{"compound": "Sr24MnHf3O32", "space_group": "Pm-3m", "method": "r2SCAN", "volume of the conventional unit cell (Z = 1) [Å³]": 1029, "volume per atom [Å³]": 17.15}
{"compound": "BaZnCrF7", "space_group": "P2_1/c", "method": "r2SCAN+U", "unit cell volume (Z = 4) [Å³]": 522.0}
{"compound": "Hf3Ti9Sn3C8As3", "space_group": "Pm", "method": "r2SCAN", "cell volume V [Å³]": 376.2, "number of formula units Z": 1}
{"compound": "PdPt4Sb", "space_group": "P-1", "method": "r2SCAN", "unit-cell volume (Z = 2) [Å³]": 194.6}
{"compound": "AuCu3-type UPb3", "space_group": "Pm-3m", "method": "PET-OMat-S (machine-learned potential)", "remark": "not the ground state", "unit cell volume [Å³]": 114.6, "number of formula units Z": 1, "volume per atom [Å³]": 28.64}
{"compound": "Cd3Mg2Se4Te", "space_group": "R3m", "method": "BEEF-vdW", "unit cell volume (hexagonal axes) [Å³]": 915.0, "number of atoms in the cell": 30}
{"compound": "Sc2CrN3", "space_group": "I4/mmm", "method": "HSE06", "remark": "not the ground state", "unit-cell volume [Å³]": 126.6, "number of formula units Z": 2, "volume per atom [Å³]": 10.55}
{"compound": "cristobalite-type AlPO4", "space_group": "I-4", "method": "PET-MAD-S 1.6 (machine-learned potential)", "cell volume V [Å³]": 185.7, "number of atoms in the cell": 12}